Task: estimate the r²SCAN result for monoclinic Bi$_{24}$Pb$_3$S$_4$Se$_{12}$Te$_{12}$Th(001) (space group Cm).
Answer: adsorption energy of whole H2O in r2SCAN -0.13 eV